{"compound": "GaSe, doped with 10^17 cm⁻³ Cd, grown at 750 °C with anion share 1", "method": "VASP (PBEsol)", "log₁₀ of the valence-band hole concentration in cm⁻³": 16.91, "common logarithm of the compensating charge per cubic centimetre": 15.99, "log10 concentration at the solubility limit (at./cm³)": 17.95, "supersaturation expressed as a chemical potential difference [eV]": -0.204}
{"compound": "NbCrSi", "space_group": "#189", "method": "r2SCAN", "maximum local magnetic moment [μB]": 2.36, "saturation magnetization [T]": 0.58, "absolute DOS spin polarization at E_F [%]": 29, "lowest energy among non-FM spin configurations, referenced to FM [meV per magnetic atom]": 46}
{"compound": "Rb2BiSbTe4", "space_group": "#166", "method": "r²SCAN+rVV10", "remark": "without LO-TO splitting", "highest Γ-point phonon frequency [cm⁻¹]": 157}
{"compound": "Pt4Cu3Si", "space_group": "#229", "method": "r2SCAN", "density [g/cm^3]": 15.48, "decomposition energy ΔE_d (compound minus competing phases) [meV per atom]": 95, "cohesive energy E_c [eV atom⁻¹]": 5.19, "N(E_F) [per eV per atom]": 0.50}